K2UBr2Cl4 in C2/m by DFT-HSE06 => max. abs. magnetic moment per U atom (within atomic spheres) 1.87 μB
K2ZnCoF6 in Fm-3m by DFT-HSE06 => max. abs. magnetic moment per Co atom (within atomic spheres) 2.65 μB